## CeNaSe₂ (R3̄m)
r²SCAN+rVV10 results
volume of the conventional unit cell (hexagonal axes): 328.8 Å³
number of atoms in the cell: 12
volume per atom: 27.40 Å³

## Co₂Nb₄PdS₁₂ (C2/m)
r²SCAN+rVV10 results
unit cell volume: 717.4 Å³
number of atoms in the cell: 38
volume per atom: 18.88 Å³

## Li2SnN2 (P-3m1)
PET-OMat-S+D3(BJ) (machine-learned potential) results
conventional cell volume: 49.37 Å³
number of atoms in the cell: 5
volume per atom: 9.873 Å³

## HfNZr (P3m1)
r2SCAN results
cell volume V: 47.82 Å³
number of atoms in the cell: 3
volume per atom: 15.94 Å³

## AgBa₂CuGe₆ (Amm2)
PBEsol results
unit cell volume (20 atoms): 427.2 Å³

## MgHg (Pm-3m)
LDA results
unit cell volume: 39.12 Å³
number of formula units Z: 1
volume per atom: 19.56 Å³

## Ca₃O₇V₂ (I4/mmm)
PBEsol results
conventional cell volume: 268.4 Å³
number of formula units Z: 2

## WN (P63mc)
PET-OMat-S (machine-learned potential) results
cell volume V: 47.79 Å³
number of atoms in the cell: 4